r²SCAN run on Ba2 O8 Os1 U1 [#2] finished: Ba 5p PDOS per atom integrated over occupied states = 5.9, occupied Ba 5p band center relative to the valence band maximum = -11.70 eV, U 6d PDOS per atom integrated over occupied states = 1.6, occupied U 6d band center relative to the valence band maximum = -4.32 eV, U 5f PDOS per atom integrated over occupied states = 2.5, occupied U 5f band center relative to the valence band maximum = -2.75 eV
r²SCAN run on AgMg2InS4 [Cm], at 300 K finished: median vg (heat carriers, lowest-κ direction) = 1.2 km s⁻¹, median lifetime of heat-carrying phonons along the direction of lowest thermal conductivity = 7.9 ps
r²SCAN run on Co [P4132] finished: square root of the per-axis mean-square displacement (MSD) of Co at 0 K = 0.043 Å
PET-OMat-S (machine-learned potential) run on Al1 H6 Ti1 [#148], on the lattice of CrAlH6 (remark: without LO-TO splitting) finished: highest phonon wavenumber at q = 0 (without LO–TO splitting) = 1893 cm-1
N12-SX run on Rb2 Se5 Si2 [#15] finished: calculated band-gap energy = 3.53 eV
r²SCAN run on Co3 N1 Pt1 [#221] finished: lowest q = 0 optical phonon frequency ν_opt (minus sign if imaginary) = 129.3 cm-1
HSE06 + SOC run on Ag1 As1 O3 [#12], free carriers (electrons) finished: highest power factor normalised by the relaxation time at room temperature = 2.3 ×10¹⁰ W/(m K² s), highest power factor normalised by the relaxation time at 600 K = 6.3 ×10¹⁰ W/(m K² s), highest power factor normalised by the relaxation time at 900 K = 11 ×10¹⁰ W/(m K² s)
r²SCAN run on La1 Mg5 Pt2 [#71] (remark: metallic, and in good metals electrons carry most of the heat) finished: ratio of bulk to shear moduli (K/G) = 2.44, vl = 4.06 km s⁻¹, speed of sound (transverse waves) = 2.09 km s⁻¹, Debye-averaged speed of sound = 2.34 km s⁻¹, TD = 249 K, minimal lattice thermal conductivity (k_min) = 0.59 W/mK
r²SCAN run on Ba1 Cu1 Mg1 Sn2 [#119] finished: EFG Vzz (Ba) = 3.38 ×10²¹ V/m², ηQ(Ba) = 0.00, Ba quadrupolar coupling constant CQ (absolute value) = 19.3 MHz, highest ν_NQR(Ba) = 9.65 MHz, EFG Vzz (Mg) = -0.73 ×10²¹ V/m², ηQ(Mg) = 0.00
LAK run on Ag2 As2 Ca1 Li2 [#166] (remark: doubtful: it includes the strain energy of another functional's geometry) finished: E_form = -0.60 eV per atom
r2SCAN+rVV10 with HSE06 band edges run on cubic CuI(110)/tetragonal AlInAs₂(100) [zincblende (110)] junction finished: hole barrier from the film into the substrate = -0.314 eV, electron barrier from the substrate into the film = 0.844 eV
r2SCAN with HSE06 band edges run on Si2ON2 [Cmc21], In on Si's site (remark: further charges may be stable) finished: N_unpaired (q = 0) = 1, N_unpaired (q = -1) = 0.00
r²SCAN run on As1 Te3 V3 [#176] finished: volume per atom = 24.3 A^3/atom
r2SCAN+rVV10 run on C12H8CuMo3N4O11 [P-1] finished: hole effective mass at 16° from [011] = 34 mₑ
r2SCAN+rVV10 run on C4H12Cl4Se2Te [P21/c] finished: elastic constant C44 = 8.2 GPa, elastic constant C55 = 3.3 GPa, elastic constant C66 = 9.8 GPa, elastic constant C15 = 0.9 GPa, elastic constant C25 = 1.6 GPa, elastic constant C35 = 2.4 GPa
WC run on Au1 I1 Rb2 [#123] finished: lowest q = 0 optical phonon frequency ν_opt (minus sign if imaginary) = 37.40 cm-1
SevenNet-0 (machine-learned potential) run on Ir1 Nb2 Si2 [#12], neutral missing iridium atom (V_Ir), 30-atom cell, from the pure elements finished: E_form = 1.46 eV
r²SCAN run on Fe1 Ir3 Ti4 [#139] finished: volume per atom = 14.6 A^3/atom
r²SCAN run on Sb1 Ta1 Zr1 [#139] finished: Zr 4d PDOS per atom integrated over occupied states = 3.3, centre of gravity of the occupied Zr 4d states with respect to the Fermi energy = -2.30 eV, Ta 5d PDOS per atom integrated over occupied states = 4.1, centre of gravity of the occupied Ta 5d states with respect to the Fermi energy = -2.29 eV, Sb 5s PDOS per atom integrated over occupied states = 1.4, centre of gravity of the occupied Sb 5s states with respect to the Fermi energy = -10.82 eV
r²SCAN run on La2 O1 Y1 Zn1 [#123] finished: width of the energy range where the principal components of Re ε differ in sign = 0.00 eV, interband ε2 averaged over 800–2500 nm = 25
r2SCAN+rVV10 with HSE06 band edges run on As1 Mg1 P1 Sn1 [#24], oxygen incorporated on the phosphorus sublattice (O_P) finished: (+1/0) level relative to the valence band maximum = 0.61 eV, (+1/0) level's depth below the conduction band minimum = 1.10 eV, (0/-1) level relative to the valence band maximum = 0.93 eV, (0/-1) level's depth below the conduction band minimum = 0.78 eV
r²SCAN run on Bi1 Ir2 Y5 [#140] finished: first-neighbor distance r(Y–Ir) = 2.87 Å, first-neighbor distance r(Y–Bi) = 3.36 Å
r2SCAN+rVV10 run on a-Si₀.₅₁Al₀.₃₉Zr₀.₁O₀.₉₂N₀.₅₉ (remark: a learned potential made the glass) finished: ρ = 3.22 g/cm3
HSE06 run on TaMo2W3 [P4/mmm] finished: lowest q = 0 optical phonon frequency ν_opt (minus sign if imaginary) = 94.71 cm-1